According to HSE06, terbium tantalate in P2/c, no. 13 has an enthalpy of formation of -3.39 eV per atom.
According to r²SCAN, RhAuAl₂ in P4/mmm, no. 123 has a spectral position of the reflectivity minimum of 610 nm and a reflectivity at the bottom of the spectral dip of 47 %.
According to r2SCAN+rVV10, amorphous germanium-antimony-tellurium-sulfur (35 at.% Ge, 24 at.% Sb, 29 at.% Te and 12 at.% S) (remark: a learned potential made the glass) has a density of 5.33 g/cm3.
According to r²SCAN, V₂Mn₃Al in Cmmm, no. 65 has an elastic stiffness constant C11 of 234 GPa, an elastic stiffness constant C12 of 7.7 GPa, an elastic stiffness constant C13 of 61.8 GPa, an elastic stiffness constant C22 of 238 GPa, an elastic stiffness constant C23 of 65.5 GPa and an elastic stiffness constant C33 of 176 GPa.